With r2SCAN, we obtain for MgZn2Se3 in I-4m2 (under biaxial strain of -3% in the (001) plane) a strain normal to the (001) plane of 3.517 %.

Calculations on CrRh2Pb in I4/mmm (under biaxial strain of +2% in the (001) plane) with r2SCAN yield a strain normal to the (001) plane of -2.332 %.